rubidium erbium magnesium bromide (RbErMgBr$_{6}$) (P312)
functional: HSE06, on the structure from r2SCAN+rVV10, of the electrons alone, at long wavelengths
HSE06 birefringence: 0.109
n$_{HSE06}$: 1.632